Computed values

At the r2SCAN level, U2CuAu3 [Fmmm] shows a unit cell volume (48 atoms) of 957.1 Å³ and a volume per atom of 19.94 Å³.
According to PBEsol, AgSr2O6I [Fm-3m, cubic] has a cell volume (Z = 4) of 563.0 Å³ and a volume per atom of 14.08 Å³.
According to PBEsol, niobium mononitride [P63mc, hexagonal] has a cell volume (4 atoms) of 51.44 Å³.
At the PBE level, bcc palladium shows a conventional cell volume (2 atoms) of 30.84 Å³ and a volume per atom of 15.42 Å³.
According to rev-vdW-DF2, SiSSe [C2/m] has a unit cell volume of 313.4 Å³ and a number of atoms in the cell of 12.
According to r2SCAN, HgS2O7 [P21/c, monoclinic] has a volume of the conventional unit cell (40 atoms) of 563.6 Å³.
At the HSE06+D3 level, SnBeSb2 [I-42d, tetragonal] shows a volume of the unit cell (16 atoms) of 424.2 Å³.
According to r²SCAN+U, Tc2CrO2F7 [C2/c, monoclinic] has a cell volume V (Z = 4) of 603.4 Å³.
At the r2SCAN level, AlNiFeSc [F-43m, cubic] shows a volume of the conventional unit cell of 224.3 Å³ and a number of formula units Z of 4.
According to vdW-DF2, MoCs2Br5 [P4/mmm, tetragonal] (remark: not the ground state) has a conventional cell volume of 334.3 Å³ and a number of atoms in the cell of 8.
At the r²SCAN+rVV10 level, MnMg3Te4 [P-4m2, tetragonal] shows a unit cell volume of 262.2 Å³, a number of atoms in the cell of 8 and a volume per atom of 32.78 Å³.
According to LDA, ZnFe4Ta [F-43m, cubic] has a unit-cell volume (Z = 4) of 279.4 Å³ and a volume per atom of 11.64 Å³.
According to r2SCAN, Pt4Y2La [Immm, orthorhombic] has a cell volume V (14 atoms) of 315.3 Å³ and a volume per atom of 22.52 Å³.
According to r2SCAN, lanthanum oxytelluride [I4/mmm, tetragonal] has a unit-cell volume of 224.6 Å³ and a number of atoms in the cell of 10.
At the MACE-MPA-0+D3(BJ) (machine-learned potential) level, In4TeSe2S [P3m1, trigonal] shows a unit-cell volume of 243.9 Å³, a number of atoms in the cell of 8 and a volume per atom of 30.48 Å³.
At the r2SCAN level, Rh5Sc4Ca [P4/mmm, tetragonal] shows a volume of the conventional unit cell (Z = 1) of 171.4 Å³.
According to r2SCAN, CoAl(B3O7)(OH) [Pna21] has a unit-cell volume (56 atoms) of 742.0 Å³ and a volume per atom of 13.25 Å³.
At the optB88-vdW level, Cu3O [P-31m, trigonal] shows a unit-cell volume (Z = 2) of 88.82 Å³ and a volume per atom of 11.10 Å³.
At the MACE-MPA-0 (machine-learned potential) level, CoMoWTi [Imm2, orthorhombic] shows a unit cell volume (8 atoms) of 118.3 Å³ and a volume per atom of 14.79 Å³.
According to MACE-MPA-0 (machine-learned potential), ordered Cd0.25Zn0.75Se [Pmm2, orthorhombic] has a volume of the unit cell of 201.7 Å³ and a number of atoms in the cell of 8.
According to HSE06, Hf3CeO8 [P-1, triclinic] has a unit-cell volume of 293.3 Å³, a number of atoms in the cell of 24 and a volume per atom of 12.22 Å³.
According to MACE-MPA-0 (machine-learned potential), C49 titanium disilicide has a volume of the unit cell (12 atoms) of 171.7 Å³.
At the PBE level, hexagonal nickel antimonide shows a volume of the conventional unit cell (4 atoms) of 70.62 Å³.
According to PBE, Hf(TeO3)2 [P21/c] has a conventional cell volume (18 atoms) of 389.0 Å³.
At the r2SCAN level, Li2B3H11 [Cmmm, orthorhombic] shows a unit-cell volume (64 atoms) of 593.3 Å³.
According to r²SCAN-L, Ni2TiSi [P63/mmc, hexagonal] has a unit cell volume of 99.87 Å³, a number of atoms in the cell of 8 and a volume per atom of 12.48 Å³.
According to CHGNet 0.3.0 (machine-learned potential), Os2PO5 [I41/amd, tetragonal] has a unit cell volume of 377.3 Å³ and a number of formula units Z of 4.
According to r²SCAN+rVV10, K10I9 [C2/m, monoclinic] has a unit cell volume of 1711 Å³ and a number of atoms in the cell of 38.
At the PBEsol level, FeHf6Sb2 [P-62m, hexagonal] shows a volume of the unit cell (9 atoms) of 179.4 Å³ and a volume per atom of 19.94 Å³.
According to PBE, Tc4BaSi2 [Cmmm, orthorhombic] has a conventional cell volume of 268.7 Å³ and a number of atoms in the cell of 14.
According to PBEsol, Sn2LaNaO6 [P4/mmm, tetragonal] has a volume of the conventional unit cell of 131.4 Å³, a number of formula units Z of 1 and a volume per atom of 13.14 Å³.
According to r2SCAN, SnZr2Ba3O9 [P-3m1, trigonal] has a conventional cell volume of 218.9 Å³ and a number of formula units Z of 1.